[LDA] ZnCdSSe (#160): volume per atom = 23 A^3/atom
[r2SCAN+rVV10] InHg₂RbCl₈ (#2): Hg–Cl nearest-neighbor distance = 2.36 angstrom, In–Cl nearest-neighbor distance = 2.44 angstrom, Rb–Cl nearest-neighbor distance = 3.18 angstrom
[r²SCAN] cementite-type Pd₃Si: crystallographic density Dx = 9.94 g/cc, E_hull (compound itself excluded from the hull) = -52 meV/atom, cohesive energy per atom = 4.85 eV per atom, Fermi-level density of states = 0.20 per eV per atom; vs experiment: density = 10.12 g/cm³ (Fe3C type)
[PBE+U] monazite-type CrSrO₄: E_form = -2.5 eV per atom; vs experiment: formation enthalpy = -1435 kJ/mol, or -2.479 eV/atom (monoclinic)
[r²SCAN] Mo₃W₄Ta (#47): elastic constant C44 = 159 GPa, elastic constant C55 = 119 GPa, elastic constant C66 = 122 GPa
[r2SCAN+rVV10] cubic AgI(110)/cubic BN(110) stack: work of separation W_sep = 0.217 J/m^2, closest atomic contact across the interface = 3.29 angstrom, interface dipole potential = -0.0579 eV
[r²SCAN] Ga₃CrY₃Ge₂ (#189): shear modulus = 58.9 GPa, Young's modulus = 143 GPa, Poisson ratio (ν) = 0.21, crystallographic density Dx = 6.23 g/cc, modulus of hydrostatic compression = 82.5 GPa, universal elastic anisotropy index = 0.16
[r2SCAN+U] Ga₄Mn₃CaO₁₂ (#204): 3d-projected electron count per Mn site in the occupied bands = 4.9, normalized first moment of the occupied Mn 3d projected density of states about EF = -3.26 eV, 4s-projected electron count per Ga site in the occupied bands = 0.5, normalized first moment of the occupied Ga 4s projected density of states about EF = -6.05 eV, 4p-projected electron count per Ga site in the occupied bands = 0.7, normalized first moment of the occupied Ga 4p projected density of states about EF = -3.91 eV
[HSE] TiMoCu4Ag2 (P-4m2): net spin moment = 0.8 μB per atom
[HSE] BaSi2 (P4332): clamped-ion dielectric permittivity ε(∞) = 20.1, n = 4.48, linear birefringence = 0.000, below-gap reflectance = 0.403, electronic polarizability αe = 15.8 Å³ per formula unit
[r2SCAN+rVV10] Cu₂GeSe₂S (#44): crystallographic density Dx = 5.35 g/cc, E_hull (compound itself excluded from the hull) = 33 meV/atom, cohesive energy per atom = 3.76 eV per atom, Fermi-level density of states = 0.15 per eV per atom
[r2SCAN+rVV10] BiSb₃Te₆ (#160), (0001) facet, Te-terminated, with Sb, Te and Bi beneath and, on the other side, Te-terminated, with Sb, Te, Sb, Te, Te and Bi beneath: average surface energy = 0.17 J/m^2, cleavage energy = 20.8 meV/Å², azimuthally averaged mean surface stress (tensile > 0) = 0.2 N/m